## Sb<sub>2</sub>OTe<sub>2</sub> [C2/m, monoclinic]
r²SCAN shifted to the HSE06 gap + spin-orbit coupling results
calculated absorption onset relative to the band gap: 0.17 eV
threshold energy for direct absorption of 10 per micrometer: 1.68 eV
absorption coefficient at 589 nm from direct transitions: 31 per μm
ideal solar cell efficiency for a 0.5 μm thick absorber with direct absorption only: 8.1 %

## SnPt<sub>2</sub>SSe<sub>5</sub> [P3m1, trigonal], -3.6% equibiaxial strain in (0001)
HSE06+D3 results
calculated minimum direct energy gap: 1.815 eV
E<sub>strained</sub> − E<sub>unstrained</sub>: 33.12 meV atom⁻¹
half-trace of the in-plane stress tensor (compression negative): -6.648 GPa

## TiZnB (titanium zinc boride) [P-3m1, trigonal]
DFT-HSE06 results
calculated E<sub>g</sub>: 0.0 eV

## Ba-Zn-In compound Ba<sub>3</sub>Zn<sub>9</sub>In<sub>2</sub> [Immm, orthorhombic]
DFT-r2SCAN results
L*: 84
a* coordinate in CIELAB color space: -2
CIE b*: -1
C*<sub>ab</sub>: 2

## CaMnSnO<sub>4</sub> (calcium manganese tin oxide) [Imma, orthorhombic], at a temperature of 300 K
r²SCAN+U results
a-axis κ<sub>ph</sub> within one 100 nm crystallite: 5.8 W/m·K
single-grain lattice thermal conductivity κ<sub>l</sub> (b axis, 100 nm grain): 4.0 W/m·K
phonon thermal conductivity in the c direction inside one 100 nm grain: 3.9 W/m·K

## Fe-Pt compound Fe<sub>3</sub>Pt [Fm-3m, cubic]
DFT-r2SCAN results
Pt magnetic moment: 0.61 Bohr magnetons
observed: Fe3Pt (ordered fcc, Pm-3m): ordered moment 0.5 μB (for Pt)

## Ni<sub>2</sub>Mn<sub>3</sub>O<sub>8</sub> (nickel manganese oxide) [C2/m, monoclinic]
r²SCAN+U results
effective valence band density of states (300 K): 9.3e+19 cm⁻³
splitting between the top valence band and the next same-spin band: 0.42 eV
E<sub>VBM</sub> − E<sub>VBM</sub>(opposite spin): 0.11 eV

## Rb<sub>3</sub>TlCe<sub>2</sub>Se<sub>6</sub> (rubidium thallium cerium selenide) [C2/m, monoclinic]
r²SCAN+rVV10 results
volume per atom: 33 Å³/atom

## Sr2UMgO6 [Fm-3m]
DFT-PBEsol results
second-order elastic constant C<sub>44</sub>: 54.65 GPa
Poisson's ratio from the Hill-averaged bulk and shear moduli: 0.290
longitudinal wave speed c<sub>L</sub> in a polycrystal: 5.546 km/s
v<sub>t</sub> (polycrystal): 3.013 km/s
elastic Debye temperature θ<sub>D</sub>: 417.8 K

## LaSe/AlN (0001) Schottky contact
r²SCAN with HSE06 band edges results
remark: this method failed its lab check
Schottky barrier Φ<sub>n</sub>: 0.58 eV
Schottky barrier Φ<sub>p</sub>: 5.03 eV

## Fe-Co compound FeCo<sub>5</sub> [P4/mmm, tetragonal]
r²SCAN + spin-orbit coupling results
net spin magnetization: 2.10 T

## KLaTeS [R3m]
r²SCAN+rVV10 results
energy separation ΔE to the next valence band: 0.00 eV